First-principles data

Task: estimate the PET-MAD-S 1.6+D3(BJ) (machine-learned potential) result for Rb2TiCl2Br4 (space group C2/m).
Answer: unit-cell volume 534.2 Å³ and number of formula units Z 2

Q: What does r2SCAN meta-GGA give for Pt2CuGa (space group Fmmm)?
A: The unit-cell volume is 223.3 Å³ and the number of formula units Z is 4.

Q: What does GGA-PBE give for LaCu3Si2 (space group P6/mmm)?
A: The unit-cell volume (Z = 1) is 97.80 Å³.

Task: estimate the SevenNet-0 (machine-learned potential) result for CsCdBiBr6 (space group P312).
Answer: unit-cell volume 391.8 Å³ and number of atoms in the cell 9

Q: What does PET-OMat-S (machine-learned potential) give for In2Ga2As3Sb (space group P3m1)?
A: The unit-cell volume is 226.9 Å³ and the number of formula units Z is 1.

Task: estimate the r²SCAN0 result for Sr2Hf3O8 (space group C2/m).
Answer: unit-cell volume 390.5 Å³ and number of formula units Z 2

Task: estimate the r²SCAN+rVV10 result for SbSeI (space group P3m1).
Answer: unit-cell volume 98.37 Å³, number of atoms in the cell 3 and volume per atom 32.79 Å³

Q: What does r²SCAN+U give for Fe2B3O6(OH)2 (space group Cm)?
A: The unit-cell volume is 452.4 Å³, the number of atoms in the cell is 60 and the volume per atom is 7.540 Å³.

Q: What does GGA-PBEsol give for Hf4VC3As2 (space group P-3m1)?
A: The unit-cell volume (10 atoms) is 140.2 Å³ and the volume per atom is 14.02 Å³.

Task: estimate the r²SCAN+rVV10 result for tin(II) bromide (SnBr2) (space group Pnma).
Answer: unit-cell volume (12 atoms) 411.6 Å³ and volume per atom 34.30 Å³

Task: estimate the r2SCAN meta-GGA result for V2RhC (space group P6_3/mmc).
Answer: unit-cell volume 90.88 Å³ and number of atoms in the cell 8

Task: estimate the r²SCAN+rVV10 result for Tl2MnO4 (space group P-3m1).
Answer: unit-cell volume (14 atoms) 220.8 Å³ and volume per atom 15.77 Å³

Task: estimate the r2SCAN meta-GGA result for TaCo4Ge4 (space group P63mc).
Answer: unit-cell volume 255.1 Å³, number of atoms in the cell 18 and volume per atom 14.17 Å³

Q: What does DFT-LDA give for SiTe (space group Fm-3m)?
A: The unit-cell volume (Z = 4) is 183.3 Å³.

Task: estimate the GGA-PBE result for Pb2AuI7 (space group I2_12_12_1).
Answer: unit-cell volume 2924 Å³, number of atoms in the cell 40 and volume per atom 73.11 Å³

Task: estimate the r²SCAN+rVV10 result for RaPb2F6 (space group I4/mmm).
Answer: unit-cell volume 331.0 Å³ and number of atoms in the cell 18

Q: What does GGA-PBEsol give for wurtzite CuCl (space group P63mc)?
A: The unit-cell volume (4 atoms) is 74.28 Å³.

Q: What does r²SCAN+rVV10 give for H3PO2 (space group Cmc2_1)?
A: The unit-cell volume is 276.7 Å³ and the number of formula units Z is 4.

Q: What does optB88-vdW give for BaSr4Sc (space group Amm2)?
A: The unit-cell volume (Z = 2) is 572.6 Å³.

Q: What does r²SCAN+U give for α-iron(III) fluoride?
A: The unit-cell volume (hexagonal axes) is 307.9 Å³ and the number of formula units Z is 6.

Task: estimate the HSE06 hybrid DFT result for K3F2Br (space group Immm).
Answer: unit-cell volume 311.1 Å³, number of atoms in the cell 12 and volume per atom 25.92 Å³

Task: estimate the GGA-PBE result for rutile titanium dioxide (space group P4_2/mnm).
Answer: unit-cell volume (Z = 2) 64.08 Å³

Task: estimate the HSE06+D3(BJ) result for C6H9GaF3NO (space group P2_1/c).
Answer: unit-cell volume 836.0 Å³ and number of atoms in the cell 84

Q: What does GGA-PBEsol give for BaCuAs2 (space group R-3m)?
A: The unit-cell volume (hexagonal axes, Z = 3) is 273.8 Å³.

Task: estimate the PBE+U result for MgGdPtIn3 (space group Pmma).
Answer: unit-cell volume (12 atoms) 273.4 Å³

Q: What does r²SCAN+rVV10 give for Tl2GeSe2 (space group R-3m)?
A: The unit-cell volume (hexagonal axes) is 411.6 Å³ and the number of atoms in the cell is 15.

Task: estimate the DFT-LDA result for zinc-blende ZnS.
Answer: unit-cell volume 147.6 Å³ and number of atoms in the cell 8

Task: estimate the HSE06+D3(BJ) result for CuSnS3 (space group R-3).
Answer: unit-cell volume (hexagonal axes) 593.0 Å³ and number of formula units Z 6

Task: estimate the GGA-PBEsol result for BaSrCu4O4 (space group I-4m2).
Answer: unit-cell volume 305.0 Å³ and number of formula units Z 2

Task: estimate the PET-OMat-S (machine-learned potential) result for zinc indium selenide (ZnIn2Se4) (space group P-42m).
Answer: unit-cell volume (7 atoms) 198.6 Å³

Q: What does r2SCAN meta-GGA give for Sr6LaPd17 (space group R3m)?
A: The unit-cell volume (hexagonal axes) is 1423 Å³, the number of atoms in the cell is 72 and the volume per atom is 19.76 Å³.

Q: What does r2SCAN meta-GGA give for Y2Rh3GaSi4 (space group P-4m2)?
A: The unit-cell volume (Z = 1) is 166.8 Å³.